DFT results

Within r2SCAN, ScNb3H8 (space group No. 221) is found to have a density of 5.70 g/cm³, an energy above competing phases of 23 meV/atom, a cohesive energy of 3.87 eV/atom and a states at Fermi level of 0.37 per eV per atom. Within r2SCAN+U, α-iron trifluoride is found to have a density of 3.66 g/cm³ and an energy above competing phases of -275 meV/atom. In experiments on it, the density is 3.52 g/cm³ (293 K). brannerite-type MgV2O6 (space group C2/m) was studied in r2SCAN, where its density equals 3.65 g/cm³ and its cohesive energy equals 5.78 eV/atom. Li2HgAl (space group No. 123) was studied in r2SCAN, where its density equals 6.15 g/cm³, its energy above competing phases equals 107 meV/atom, its cohesive energy equals 2.01 eV/atom and its states at Fermi level equals 0.28 per eV per atom. Pb2(NO3)F3 (space group No. 8) was studied in r2SCAN+rVV10, where its density equals 6.98 g/cm³, its energy above competing phases equals 36 meV/atom and its cohesive energy equals 4.07 eV/atom. Within r2SCAN+rVV10, Ca2Mg3CdN4 (space group No. 156) is found to have a density of 3.93 g/cm³, an energy above competing phases of 68 meV/atom and a cohesive energy of 3.85 eV/atom. Within r2SCAN+D4, ScSI (space group No. 59) is found to have a density of 3.77 g/cm³. ZrTiAl2 (space group P4/mmm) was studied in r2SCAN, where its density equals 4.54 g/cm³, its energy above competing phases equals 58 meV/atom, its cohesive energy equals 4.82 eV/atom and its states at Fermi level equals 0.78 per eV per atom. Within r2SCAN, CuCo(TeO3)2 (space group No. 14) is found to have a density of 6.48 g/cm³, an energy above competing phases of 82 meV/atom and a cohesive energy of 4.02 eV/atom. Within r2SCAN+rVV10, Li4NBr (space group No. 166) is found to have a density of 2.50 g/cm³, an energy above competing phases of 2 meV/atom and a cohesive energy of 3.02 eV/atom. SrTl5PbH (space group No. 129) was studied in r2SCAN+rVV10, where its density equals 10.01 g/cm³, its energy above competing phases equals 39 meV/atom, its cohesive energy equals 2.59 eV/atom and its states at Fermi level equals 0.36 per eV per atom. lead monoxide (space group No. 198) was studied in r2SCAN, where its density equals 9.38 g/cm³, its energy above competing phases equals 60 meV/atom and its cohesive energy equals 4.02 eV/atom. Experiment gives PbO (litharge, tetragonal, P4/nmm) a density of 9.14 g/cm³ (specific gravity). Experiment gives PbO (phase not stated) a cohesive energy of 3.43 eV per atom (heats of formation).